Simulation summary

formula	space group	functional	number of electrons in occupied 3d states per Ti atom	band center ε_3d − EF of occupied Ti states [eV]	number of electrons in occupied 5d states per Ir atom	band center ε_5d − EF of occupied Ir states [eV]	number of electrons in occupied 5s states per In atom	band center ε_5s − EF of occupied In states [eV]
Ti2Ir2In	P4/mbm, no. 127	DFT-r2SCAN	2.8	-2.33	8.0	-3.07	1.2	-6.29